Calculated properties

- gallium chromium telluride GaCr₂Te₄ (Fd3̄m, no. 227): r2SCAN volume of the conventional unit cell (56 atoms) 1538 Å³
- orthorhombic perovskite lanthanum manganite: r2SCAN volume of the conventional unit cell (Z = 4) 240.4 Å³